Within r2SCAN+rVV10 shifted to the HSE06 gap, triclinic C₁₄H₈Br₂N₂O₂Re (space group P1̄) is found to have a 589 nm refractive index for polarization 39° off the c-axis of 1.81, a refractive index at 589 nm nearly normal to the ac plane of 2.29 and a refractive index at 589 nm in a direction 29° from the a axis of 2.38.
The (101) facet of tetragonal AgCuIn₂Te₄ (space group I4̄) (Te termination above In, Te and In, from the bulk band edges) was studied in r2SCAN+rVV10, where its surface IP equals 5.02 eV.
La incorporated on the Hg sublattice in tetragonal AgHg₂AlTe₄ (space group I4̄2m) was studied in r2SCAN+rVV10 with HSE06 band edges, where its (1+/0) CTL above the VBM equals 0.96 eV and its (1+/0) CTL below the CBM equals 0.00 eV.
tetragonal TiRhAgAl (space group I4̄m2) was studied in r²SCAN, where its crystal density equals 7.780 g/cm^3, its nearest-neighbor distance averaged over all atoms equals 2.769 Å, its unit cell dimension a equals 3.916 Å, its unit-cell edge length c equals 7.949 Å and its average distance from the Rh site to its 12 nearest neighbors equals 2.783 Å.
orthorhombic Cs₃RuO₃ (space group Cmcm) was studied in r2SCAN+rVV10, where its average volume per atom equals 25.1 Å^3/atom.
Within r²SCAN, monoclinic CsTm(SeO₃)Cl₂ (space group P2₁/c) (remark: 4f levels left out) is found to have an energy above the convex hull of 0.0 meV/atom and a crystal density of 4.20 g/cm^3.
Within r2SCAN, with PBEsol's ε∞, rhombohedral Sm₆TaO₁₂ (space group R3̄) is found to have a low-frequency dielectric constant of 21.5.
rhombohedral Y₃Pd₈Zn (space group R3m) was studied in r²SCAN, where its average Y Bader charge equals 1.74 e, its average Pd Bader charge equals -0.66 e and its average Zn Bader charge equals 0.10 e.
orthorhombic Tl₂SnO₃ (space group Pnma) was studied in HSE, where its theoretical band-gap energy equals 1.76 eV.
cubic BaW₄O₁₂ (space group Im3̄m) was studied in r2SCAN+U, where its average Ba Bader charge equals 1.57 e, its average W Bader charge equals 3.09 e and its average O Bader charge equals -1.16 e.
Within HSE, a native Mg interstitial in rhombohedral MgCdO₂ (space group R3̄m) (remark: further charges may be stable) is found to have a (2+/1+) CTL above the VBM of 2.62 eV and a (2+/1+) CTL below the CBM of 0.31 eV.
N incorporated on the S sublattice in orthorhombic SrY₂S₄ (space group Cmcm) (Wyckoff position 8f (0, 0.27, 0.61), at the chemical potential limit most favorable to the defect) was studied in r2SCAN+rVV10 with HSE06 band edges (remark: further charges may be stable), where its defect formation energy with EF halfway between the VBM and CBM equals 1.99 eV.